Computed values

Compound; Space group; System; Method; Remark; Result
C18H24CdN10O6; P-1, No. 2; electrons; r2SCAN + SOC; The electrons are so heavy that they may hop rather than move in bands, which the calculation assumes; "highest power factor over relaxation time (300 K) 1.0 ×10¹⁰ W/(m K² s); highest power factor over relaxation time (600 K) 0.73 ×10¹⁰ W/(m K² s); highest power factor over relaxation time (900 K) 0.52 ×10¹⁰ W/(m K² s)"
intermetallic LaCeSn6; Fm-3m, No. 225; -; r2SCAN; -; "density 7.62 g/cm³; energy above competing phases 9 meV/atom; cohesive energy 3.97 eV/atom; states at Fermi level 0.72 per eV per atom"